Computed values

Task: estimate the r²SCAN result for In4GaSn (space group #12).
Answer: imaginary part of the dielectric constant due to interband transitions at 0.5 eV 192, imaginary part of the dielectric constant due to interband transitions at 0.75 eV 102, imaginary part of the dielectric constant due to interband transitions at 1 eV 75, imaginary part of the dielectric constant due to interband transitions at 1.25 eV 58, imaginary part of the dielectric constant due to interband transitions at 1.5 eV 50 and imaginary part of the dielectric constant due to interband transitions at 2 eV 27

Task: estimate the r²SCAN result for FeCo6Ga5 (space group #65).
Answer: square root of the per-axis mean-square displacement (MSD) of Fe at 298 K 0.063 Å, square root of the per-axis mean-square displacement (MSD) of Co at 298 K 0.067 Å and square root of the per-axis mean-square displacement (MSD) of Ga at 298 K 0.066 Å

Task: estimate the r2SCAN+U result for Ac3MnGa2O9 (space group #12).
Answer: effective mass of electrons 0.81 m_0

Task: estimate the r2SCAN+rVV10 result for K4HgP2 (space group R-3m).
Answer: mean net atomic charge of K from Bader analysis 0.76 e, mean net atomic charge of Hg from Bader analysis -0.35 e and mean net atomic charge of P from Bader analysis -1.33 e